Q: What does r2SCAN+rVV10 give for Ca₃PbSe₄ (Pmmm)?
A: The net magnetization is 0.00 Bohr magnetons per atom.